{"formula": "ScAlCO", "sg": "P63mc", "xc": "PBE0", "conventional cell volume [Å³]": 92.32, "number of atoms in the cell": 8, "volume per atom [Å³]": 11.54}
{"formula": "Sr4SiAs4", "sg": "P-43n", "xc": "r2SCAN+rVV10", "cell volume V [Å³]": 2055, "number of atoms in the cell": 72}
{"formula": "Ac3PtGe2", "sg": "Pnma", "xc": "r2SCAN", "volume of the unit cell (Z = 4) [Å³]": 724.8, "volume per atom [Å³]": 30.20}
{"formula": "Be2Al3BS8", "sg": "P1", "xc": "r2SCAN", "unit cell volume (Z = 1) [Å³]": 252.0, "volume per atom [Å³]": 18.00}
{"formula": "Pb2TeS", "sg": "P4/mmm", "xc": "PET-MAD-S 1.6 (machine-learned potential)", "unit-cell volume [Å³]": 124.5, "number of formula units Z": 1, "volume per atom [Å³]": 31.14}
{"formula": "K5UP4", "sg": "Cmc21", "xc": "PBE", "unit-cell volume [Å³]": 1570, "number of atoms in the cell": 40}
{"formula": "Li3Sc2PaS6", "sg": "C2/m", "xc": "r2SCAN", "unit cell volume [Å³]": 454.3, "number of formula units Z": 2}
{"formula": "YbBeH4", "sg": "C2/c", "xc": "r2SCAN", "unit cell volume (Z = 4) [Å³]": 212.6}
{"formula": "Ti2Ni2CuAl5", "sg": "P4/mbm", "xc": "r2SCAN", "volume of the unit cell [Å³]": 283.7, "number of formula units Z": 2}
{"formula": "Ti6Mn3TlSn2", "sg": "Cmmm", "xc": "LDA", "cell volume [Å³]": 372.1, "number of atoms in the cell": 24, "volume per atom [Å³]": 15.50}
{"formula": "Sc2GaAlN4", "sg": "P4/mmm", "xc": "HSE06", "cell volume V [Å³]": 81.98, "number of atoms in the cell": 8, "volume per atom [Å³]": 10.25}
{"formula": "Na2GeBr4", "sg": "Cmmm", "xc": "LDA", "unit cell volume [Å³]": 376.9, "number of atoms in the cell": 14, "volume per atom [Å³]": 26.92}
{"formula": "C17H10N5O8Se4", "sg": "P-1", "xc": "rVV10", "volume of the unit cell (Z = 2) [Å³]": 1059}
{"formula": "WMo3Ir2Pt2", "sg": "Pmm2", "xc": "PET-OMAD-S (machine-learned potential)", "conventional cell volume [Å³]": 117.9, "number of formula units Z": 1}
{"formula": "magnesium indium selenide", "sg": "R-3m", "xc": "PBE", "unit-cell volume (hexagonal axes, Z = 3) [Å³]": 626.4}
{"formula": "antiperovskite Ti3TlC", "xc": "r2SCAN", "volume of the conventional unit cell [Å³]": 76.30, "number of atoms in the cell": 5}
{"formula": "NbN", "sg": "Fm-3m", "xc": "PBE", "cell volume V (Z = 4) [Å³]": 86.25}
{"formula": "Ti3WSi4", "sg": "Pmmm", "xc": "r2SCAN+rVV10", "unit-cell volume (8 atoms) [Å³]": 114.8, "volume per atom [Å³]": 14.35}
{"formula": "lanthanum ditelluride", "sg": "Pa-3", "xc": "PBE+D3(BJ)", "unit-cell volume (12 atoms) [Å³]": 455.0}
{"formula": "Pt8Cu3AgGa4", "sg": "Immm", "xc": "PBEsol", "conventional cell volume [Å³]": 452.4, "number of atoms in the cell": 32}
{"formula": "Sb2Se2Te", "sg": "Cm", "xc": "LDA", "unit-cell volume (10 atoms) [Å³]": 274.5}
{"formula": "FeNi2Pt", "sg": "Pmmm", "xc": "PBE", "conventional cell volume (Z = 1) [Å³]": 49.88}
{"formula": "ordered CdS0.25Se0.75", "sg": "P3m1", "xc": "PBEsol", "volume of the conventional unit cell (8 atoms) [Å³]": 217.9}
{"formula": "NaNbNF3", "sg": "Cmc21", "xc": "r2SCAN+rVV10", "volume of the conventional unit cell (Z = 4) [Å³]": 319.4}